TiCrP (Pnma) | r²SCAN | mean atoms-in-molecules (AIM) basin volume for Ti: 10.2 Å³ | mean atoms-in-molecules (AIM) basin volume for Cr: 11.4 Å³ | mean atoms-in-molecules (AIM) basin volume for P: 18.5 Å³
Pd7Au2 (P-31m) | r²SCAN | mean atoms-in-molecules (AIM) basin volume for Pd: 15.1 Å³ | mean atoms-in-molecules (AIM) basin volume for Au: 16.9 Å³
ZrNi8Au3 (R3m) | r²SCAN | mean atoms-in-molecules (AIM) basin volume for Zr: 12.3 Å³ | mean atoms-in-molecules (AIM) basin volume for Ni: 11.1 Å³ | mean atoms-in-molecules (AIM) basin volume for Au: 17.9 Å³
TaVGeC (P63mc) | r²SCAN | mean atoms-in-molecules (AIM) basin volume for Ta: 12.8 Å³ | mean atoms-in-molecules (AIM) basin volume for V: 9.1 Å³ | mean atoms-in-molecules (AIM) basin volume for Ge: 18.9 Å³ | mean atoms-in-molecules (AIM) basin volume for C: 11.2 Å³
LaGa2Al3 (C2/m) | r²SCAN | mean atoms-in-molecules (AIM) basin volume for La: 23.9 Å³ | mean atoms-in-molecules (AIM) basin volume for Ga: 25.9 Å³ | mean atoms-in-molecules (AIM) basin volume for Al: 14.9 Å³
InP3O9 (indium metaphosphate) (Cc) | r²SCAN | mean atoms-in-molecules (AIM) basin volume for In: 11.3 Å³ | mean atoms-in-molecules (AIM) basin volume for P: 2.8 Å³ | mean atoms-in-molecules (AIM) basin volume for O: 16.7 Å³
BaIn2ThCl8 (Pmmm) | r2SCAN+rVV10 | mean atoms-in-molecules (AIM) basin volume for Ba: 26.6 Å³ | mean atoms-in-molecules (AIM) basin volume for In: 29.1 Å³ | mean atoms-in-molecules (AIM) basin volume for Th: 20.0 Å³ | mean atoms-in-molecules (AIM) basin volume for Cl: 30.8 Å³
Tl3InAt4 (I4/mmm) | r2SCAN+rVV10 | mean atoms-in-molecules (AIM) basin volume for Tl: 34.0 Å³ | mean atoms-in-molecules (AIM) basin volume for In: 33.2 Å³ | mean atoms-in-molecules (AIM) basin volume for At: 53.3 Å³